Simulation summary

1. Ca1 La2 O6 Rh1 (R-3): DFT (r2SCAN) cell volume (hexagonal axes, Z = 3) 408.5 Å³
2. Ag1 Co1 Ir1 Ni1 (Pmm2): hybrid DFT (HSE06) cell volume (4 atoms) 57.46 Å³, volume per atom 14.36 Å³
3. Al5P2AsSb2 (I-4m2): DFT (PBEsol) cell volume 484.5 Å³, number of formula units Z 2, volume per atom 24.23 Å³
4. Al1 Co1 Ni1 (P3m1): hybrid DFT (HSE06) (remark: doubtful: the cell isn't fully relaxed) cell volume 76.16 Å³, number of atoms in the cell 6
5. wolframite-type GaTaO4 (P2/c): PET-OMAD-S (machine-learned potential) cell volume (12 atoms) 127.4 Å³
6. Al4 Ni5 Ta1 (P4/mmm): HSEsol cell volume (10 atoms) 119.1 Å³
7. PrGaO3 (Pnma): DFT (r2SCAN) cell volume 234.0 Å³, number of atoms in the cell 20, volume per atom 11.70 Å³
8. Ge8 Ta1 V2 W1 (P-1): PET-MAD-S 1.6 (machine-learned potential) cell volume (Z = 1) 179.6 Å³